| Crystal | Space group | System | Method | δ(Sn) relative to CaSnO3 or SnO2 [mm/s] | Mössbauer quadrupole splitting of tin [mm/s] | Electric field gradient (EFG) Vzz at tin nuclei [×10²¹ V/m²] | η of the EFG at Sn |
|---|---|---|---|---|---|---|---|
| Cs2BaSn2Se4 | No. 12 | 119Sn Mössbauer effect | r2SCAN+rVV10 | 2.90 | 1.03 | -12.3 | 0.15 |